| Compound | Space group | Theory | Result |
|---|---|---|---|
| HoH2O2Cl | P21/m | SevenNet-l3i5 (machine-learned potential) | conventional cell volume 145.4 Å³; number of atoms in the cell 12 |
| Ti4IrAu | P4/mmm | r2SCAN meta-GGA | conventional cell volume 96.97 Å³; number of formula units Z 1 |
| Sc5SiS5 | C2/m | DFT (PBEsol) | conventional cell volume (Z = 2) 417.8 Å³ |
| K2BaMgP2O8 | P-3m1 | DFT (PBEsol) | conventional cell volume (14 atoms) 183.4 Å³ |
| Mg2Pb2SSe3 | P3m1 | rVV10 | conventional cell volume 256.4 Å³; number of formula units Z 1 |
| SbTe | P-3m1 | rev-vdW-DF2 | conventional cell volume (Z = 6) 389.2 Å³ |
| zinc-blende ZnS | - | DFT (PBE) | conventional cell volume 161.4 Å³; number of formula units Z 4; volume per atom 20.17 Å³ |
| Ta4Al5 | I4/mmm | r2SCAN meta-GGA | conventional cell volume 293.8 Å³; number of formula units Z 2; volume per atom 16.32 Å³ |